Computed values

HSE06 run on TlFeO2Br2 (Pmm2) finished: largest absolute integrated magnetization in any Fe atomic sphere = 3.94 μB
r2SCAN run on monoclinic Ga2In5Zr4 (P2/m) finished: atomic volume = 21.1 Å³ per atom
r2SCAN+rVV10 run on P21/c MoO2(100) on P21/m ZrSe3(001), fit 2 (remark: this method failed a lab check: work of separation) finished: work of separation (WoS) = 0.611 J/m²
r2SCAN with HSE06 band edges run on DyPS4 (I41/acd), Dy vacancy, site 8a at 0 0.25 0.38, in the growth that favours it most (remark: further charges may be stable) finished: formation energy (charge +1, Fermi level at VBM) = 0.89 eV, formation energy (charge 0, Fermi level at VBM) = 2.45 eV, formation energy (charge -1, Fermi level at VBM) = 3.25 eV, formation energy (charge -2, Fermi level at VBM) = 4.73 eV, formation energy (charge -3, Fermi level at VBM) = 6.26 eV
r2SCAN run on monoclinic MoSm2O6 (C2/c) finished: √⟨u²⟩ per Cartesian component for Sm at 298 K = 0.070 angstrom, √⟨u²⟩ per Cartesian component for Mo at 298 K = 0.067 angstrom, √⟨u²⟩ per Cartesian component for O at 298 K = 0.087 angstrom
PBEsol run on rhombohedral ZnHg4SeTe4 (R3m), +1% uniaxial strain along [0001] finished: atomic volume = 32.3 Å³ per atom
HSE06+SOC run on monoclinic ZrNa2Se3 (C2/m), conduction-band electrons finished: S at carrier concentration 1e+18 cm⁻³ and T = 900 K = -729 μV/K, S at carrier concentration 1e+19 cm⁻³ and T = 900 K = -531 μV/K, S at carrier concentration 1e+20 cm⁻³ and T = 900 K = -336 μV/K, S at carrier concentration 1e+21 cm⁻³ and T = 900 K = -157 μV/K
r2SCAN+rVV10 run on La7RuBr12 (R-3) finished: c-axis hole effective mass = 3.4 m₀
HSE06 run on 4H-SiC (P63mc), Sc on C's site, site 2b at 1/3 2/3 0.44 (remark: further charges may be stable) finished: (3+/2+) CTL above the VBM = 0.51 eV, (3+/2+) CTL below the CBM = 2.63 eV, (2+/+) CTL above the VBM = 0.98 eV, (2+/+) CTL below the CBM = 2.16 eV, (+/0) CTL above the VBM = 2.75 eV, donor ionization energy (+/0) = 0.40 eV
r2SCAN run on orthorhombic RuCoCr2 (Pmmm) finished: product of resistivity and electron mean free path along the least favourable axis = 9.01 ×10⁻¹⁶ Ω m², spin polarization P of the electric current = -10 %
PBE0 run on Rb2BaO2 (P21/c) finished: high-frequency dielectric constant = 3.00, lowest Γ-point optical vibrational wavenumber = 18 cm^-1, maximum zone-center phonon frequency with LO-TO splitting = 449 cm^-1
r2SCAN run on orthorhombic GaPd5Y6 (Cmmm) finished: interband imaginary permittivity ε″ at 0.5 eV = 67, interband imaginary permittivity ε″ at 0.75 eV = 37, interband imaginary permittivity ε″ at 1 eV = 22, interband imaginary permittivity ε″ at 1.25 eV = 13, interband imaginary permittivity ε″ at 1.5 eV = 10, interband imaginary permittivity ε″ at 2 eV = 7.5
DD-RSH-CAM run on rhombohedral CsAsS2 (R-3m) finished: calculated E_gap = 1.43 eV
HSE06 run on monoclinic Mn4Sr7O15 (P21/c) finished: largest absolute integrated magnetization in any Mn atomic sphere = 2.52 μB
r2SCAN run on AgAlO2 (Pna21) finished: upper-bound estimate of the polarization reversal barrier E_b = 64.7 meV atom⁻¹, polar double-well depth (upper bound) = 64.7 meV atom⁻¹, energy difference ΔE (non-polar reference minus polar structure) = 64.7 meV atom⁻¹
HSE06 run on tetragonal UCaNa2S4 (I-4m2) finished: calculated min. direct gap = 2.71 eV
r2SCAN+rVV10 run on monoclinic C8H22I6N2Sn2 (C2/c) finished: n(Sn 5p) per atom summed over filled states = 1.6, occupied Sn 5p band center relative to the valence band maximum = -2.64 eV, n(C 2p) per atom summed over filled states = 3.0, occupied C 2p band center relative to the valence band maximum = -5.08 eV, n(I 5p) per atom summed over filled states = 5.4, occupied I 5p band center relative to the valence band maximum = -1.67 eV
r2SCAN run on monoclinic WSr2O5 (C2/c), (11-2) face, O termination above 2 O, 2 O and 2 Sr finished: position of filled surface states above the valence band edge = 0.19 eV, half the trace of the surface stress tensor (tensile positive) = 1.8 N/m
r2SCAN run on cubic Y2O3, (110) face, YO2 termination above O, 2 Y, O, YO2 and YO3 and, on the other side, YO3 termination above 2 Y, 3 O, Y, YO2, O, 2 Y, O, YO2, Y, 3 O, 2 Y, YO3 and YO2 finished: mean E_surf = 1.35 J/m², position of filled surface states above the valence band edge = 0.39 eV, lowest empty surface level below the bottom of the conduction band = 0.77 eV, average tensile surface stress (τ_11 + τ_22)/2 = 0.3 N/m [measured: Y2O3 (cubic, Ia-3): mean surface energy = 1.66 J/m² (surface enthalpy)]
r2SCAN run on tetragonal NiRh2Co (I-4m2), on the lattice of CoRh2Pt (remark: without LO-TO splitting) finished: top zone-centre optical mode = 192 cm^-1
r2SCAN run on Ca2LaAg6 (P6/mmm) finished: first-neighbor distance r(Ag–Ag) = 2.71 angstrom, Ca–Ag nearest-neighbor distance = 3.29 angstrom, La–Ag nearest-neighbor distance = 3.31 angstrom
HSE06+SOC run on antipolar orthorhombic ZrO2, positive charge carriers (holes) finished: S at carrier concentration 1e+18 cm⁻³ and T = 300 K = 703 μV/K, S at carrier concentration 1e+19 cm⁻³ and T = 300 K = 505 μV/K, S at carrier concentration 1e+20 cm⁻³ and T = 300 K = 309 μV/K, S at carrier concentration 1e+21 cm⁻³ and T = 300 K = 130 μV/K
r2SCAN run on monoclinic LaSbP2 (Cm) finished: DOS at the Fermi level = 0.010 per eV per atom
r2SCAN run on Hf6MnIr5 (Immm), 193Ir Mössbauer spectrum finished: average isomer shift relative to Ir metal = 1.47 mm/s